First-principles data

- tetragonal Au₃In₄Sr₂Zn [#115]: r²SCAN reflectance at 450 nm 51 %, reflectance at 550 nm 70 %, reflectance at 633 nm 70 %, reflectance at 650 nm 69 %
- LiInSe2 [Pna21], interstitial In: r2SCAN+rVV10 with HSE06 band edges (+/-) charge transition level above the VBM 2.35 eV, (+/-) charge transition level below the CBM 0.31 eV
- largely disordered ScV/a-HfO₂ interface, interfacial oxygen 2 nm⁻²: r²SCAN (remark: a learned potential made the glass) vacuum work function of the electrode cleaved from the insulator 3.181 eV, unrelaxed W_sep 4.507 J/m^2
- orthorhombic ordered Sn₀.₅Ge₀.₅O₂ [#47], +1.5% uniaxial strain along [100]: MACE-MPA-0 (machine-learned potential) minimum optical phonon frequency ω_min at the Γ point (imaginary modes negative) 90.86 1/cm
- cubic FeGaRhTa [#216]: r²SCAN shortest Fe–Ga bond length 2.64 Å, shortest Ta–Fe bond length 2.64 Å, shortest Ta–Rh bond length 2.64 Å
- corundum-type O₃V₂, Sb dopant on a vanadium site, 1 in 16: HSE DOS near E_F (about ±0.4 eV) 0.024 states/eV per atom, spin polarisation in the vicinity of the Fermi level 98.77 %, net μ_spin per cell 30 μ_B, maximum site-projected spin moment 1.705 μ_B
- trigonal N₃OSn₄Ti₈ [#164]: r²SCAN Ti 3d projected DOS at the Fermi level (states/eV per Ti atom) 1.31, Sn 5s projected DOS at the Fermi level (states/eV per Sn atom) 0.035, Sn 5p projected DOS at the Fermi level (states/eV per Sn atom) 0.23, O 2p projected DOS at the Fermi level (states/eV per O atom) 0.12, N 2p projected DOS at the Fermi level (states/eV per N atom) 0.068
- rhombohedral B₂CaO₆Si [#148], N dopant on an O site: r2SCAN with HSE06 band edges photoluminescence linewidth at 300 K for recombination of a conduction-band electron with the defect in charge state 0 0.89 eV